First-principles data

Task: estimate the PBEsol+DMFT result for Sn₂Mn₃ in Pnma (under +3.6% shear between [100] and [010]).
Answer: largest lasting moment of a d shell in the paramagnet 2.763 μB and largest instantaneous moment of a d shell 3.114 μB

Q: What does DFT-r2SCAN give for MgNi in Pm-3m?
A: The unscreened plasma energy of free electrons is 6.12 eV, the lowest plasmon is 14.39 eV, the plasmonic quality −ε1/ε2 at 633 nm is 0.73, the sunlight absorbed by an opaque piece is 34 %, the daylight through a 10 nm film is 38 % and the mean interband ε2 from 800 to 2500 nm is 26.

Task: estimate the DFT-r2SCAN result for MoSc₃B₇ in Cmcm.
Answer: plasma frequency 1.79 eV, rms Fermi velocity 3.05 ×10⁵ m/s, resistivity times mean free path 50.8 ×10⁻¹⁶ Ω m², lowest plasma frequency 1.51 eV, highest plasma frequency 2.13 eV and resistivity times mean free path along best axis 37.7 ×10⁻¹⁶ Ω m²

Task: estimate the r2SCAN+rVV10 result for a cubic LuS(100)/SiC(100) [F4̄3m] stack.
Answer: shortest distance across 2.14 Å